When ordered Ga0.5Al0.5Sb in #156 is calculated with PBEsol, the unit cell volume is 231.4 Å³ and the number of atoms in the cell is 8.

We ran BEEF-vdW on As1 C2 Hf4 Se1 in #187 and found that its volume of the unit cell (8 atoms) is 127.8 Å³ and its volume per atom is 15.97 Å³.

When Cu6 La2 P3 in #189 is calculated with r2SCAN, the volume of the unit cell is 180.6 Å³ and the number of atoms in the cell is 11.

When Cd1 Si1 in #63 is calculated with PBEsol (remark: doubtful: the cell's symmetry or starting geometry may have kept it from a lower structure), the unit-cell volume is 172.3 Å³, the number of atoms in the cell is 8 and the volume per atom is 21.54 Å³.

We ran WC on palladium in #225 and found that its cell volume V (4 atoms) is 58.88 Å³ and its volume per atom is 14.72 Å³.

We ran rVV10 on HfZr3S2Se4Te2 in Cm and found that its conventional cell volume is 650.2 Å³ and its number of atoms in the cell is 24.

We ran PET-OMat-S (machine-learned potential) on ordered Mg0.5Zn0.5O in #160 and found that its unit cell volume (hexagonal axes) is 295.9 Å³ and its number of atoms in the cell is 24.

We ran PET-OMAD-S (machine-learned potential) on Nb2 Ru1 V3 in #65 and found that its unit cell volume (12 atoms) is 173.2 Å³.

When La1 Pt2 Si2 in #129 is calculated with PBEsol, the unit-cell volume is 178.9 Å³, the number of formula units Z is 2 and the volume per atom is 17.89 Å³.

We ran r²SCAN+U on Cu2SiO4 in P42/mcm and found that its unit cell volume is 155.0 Å³ and its number of formula units Z is 2.

We ran r2SCAN on MoRh2Ni in Amm2 and found that its volume of the conventional unit cell is 212.7 Å³, its number of formula units Z is 4 and its volume per atom is 13.30 Å³.

When F6 Nb1 Pb1 in #225 is calculated with PBEsol, the volume of the conventional unit cell (32 atoms) is 689.9 Å³ and the volume per atom is 21.56 Å³.

When C6 Cl3 F3 in #15 is calculated with r²SCAN+D3(BJ), the unit cell volume is 727.1 Å³, the number of atoms in the cell is 48 and the volume per atom is 15.15 Å³.

We ran r2SCAN on CdCN2 in R-3m and found that its cell volume V (hexagonal axes) is 158.5 Å³ and its number of atoms in the cell is 12.

When KMgBi in P4/nmm is calculated with PET-MAD-S 1.6 (machine-learned potential), the volume of the unit cell is 200.8 Å³ and the number of atoms in the cell is 6.

When Cu2GeTe3 in Imm2 is calculated with r2SCAN, the unit cell volume is 324.6 Å³, the number of formula units Z is 2 and the volume per atom is 27.05 Å³.

When Ga1 Nb1 O6 Sr2 in #87 is calculated with MACE-MPA-0+D3(BJ) (machine-learned potential), the unit cell volume (Z = 2) is 249.8 Å³.

When Ga4As3Sb in P-4m2 is calculated with GFN1-xTB (tight binding), the conventional cell volume (8 atoms) is 202.6 Å³.

We ran r2SCAN on half-Heusler NbIrGe and found that its volume of the conventional unit cell is 214.6 Å³ and its number of atoms in the cell is 12.

When VCuAl2 in P4/mmm is calculated with HISS, the unit-cell volume (4 atoms) is 53.38 Å³ and the volume per atom is 13.35 Å³.

When K2NiF4-type SRO214 is calculated with PBEsol, the unit cell volume is 186.1 Å³ and the number of formula units Z is 2.

We ran r2SCAN on As3 Sc4 Se1 in #65 and found that its conventional cell volume (16 atoms) is 327.4 Å³.

We ran r2SCAN on MnP-type platinum monosilicide and found that its cell volume V (8 atoms) is 120.6 Å³.

When Ga2 In1 S2 in #160 is calculated with PET-OMat-S (machine-learned potential), the volume of the unit cell (hexagonal axes, 15 atoms) is 331.1 Å³.